compound; symmetry; system; method; remark; result
a-(SiO2)0.742(Al2O3)0.258; -; -; r2SCAN+rVV10; a learned potential made the glass; "phonon heat capacity C_v(500 K) in the harmonic approximation 0.986 J/(g K); phonon heat capacity C_v(600 K) in the harmonic approximation 1.05 J/(g K)"
LiLaC2N4; P2_1/m; temperature: 300 K; r²SCAN; -; cubic anharmonicity of the forces at classical thermal amplitudes as a percentage of the harmonic term 16
Mo10Ag6O33; P-1; self-localized electron; r²SCAN; -; "E_trap 0.36 eV; energy level below the conduction band minimum 0.97 eV; distortion energy E_dist 0.61 eV; hopping barrier 0.13 eV"
LiAlGeS4; I-4; -; r²SCAN; -; "E_above_hull 17 meV per atom; atomization energy per atom 3.98 eV/atom; ρ 2.59 g/cc"